First-principles data

HfGe$_2$SiO$_8$ (Pmmm) by r2SCAN → unit cell volume 118.1 Å³, number of atoms in the cell 12
AuCrTe$_2$ (P-3m1) by PET-OMat-S (machine-learned potential) → cell volume 94.84 Å³, number of formula units Z 1
NpMn$_2$ (Fd-3m) by r²SCAN-L (remark: doubtful) → volume of the unit cell (Z = 8) 348.0 Å³
Na$_2$PdTeSe (Cmc2$_1$) by r2SCAN → unit-cell volume (20 atoms) 496.4 Å³, volume per atom 24.82 Å³
Rb$_3$WO$_3$F$_3$ (R3) by r2SCAN → conventional cell volume (hexagonal axes) 571.2 Å³, number of formula units Z 3, volume per atom 19.04 Å³
Be$_2$B$_3$ (R-3m) by r²SCAN+rVV10 → unit cell volume (hexagonal axes) 106.8 Å³, number of atoms in the cell 15, volume per atom 7.120 Å³
WPtAl (P4/nmm) by r2SCAN → unit cell volume (Z = 2) 91.36 Å³, volume per atom 15.23 Å³
TaSnSe$_2$ (P6$_3$/mmc) by SevenNet-l3i5 (machine-learned potential) → volume of the unit cell (Z = 2) 191.3 Å³, volume per atom 23.92 Å³
CdBeSSe (Pmn2$_1$) by OFR2 → volume of the conventional unit cell (Z = 2) 164.7 Å³
Nb$_5$Ga$_3$Al$_{18}$ (Cmmm) by r2SCAN → cell volume (52 atoms) 821.1 Å³, volume per atom 15.79 Å³
RbAuS (Cmcm) by r2SCAN → unit cell volume (Z = 4) 366.2 Å³
Y$_3$Ag$_2$Al (P4/mmm) by PBEsol → unit cell volume 137.4 Å³, number of atoms in the cell 6
Ni$_3$Sn$_4$ (C2/m) by PBEsol → volume of the unit cell 243.8 Å³, number of atoms in the cell 14
OsO$_2$F (C2) by r²SCAN+rVV10 → volume of the conventional unit cell (Z = 4) 179.2 Å³, volume per atom 11.20 Å³
Zn$_3$GaRhO$_6$ (R3m) by r2SCAN → unit cell volume (hexagonal axes) 369.3 Å³, number of formula units Z 3, volume per atom 11.19 Å³
NbSi (Amm2) by PBEsol → cell volume 62.54 Å³, number of formula units Z 2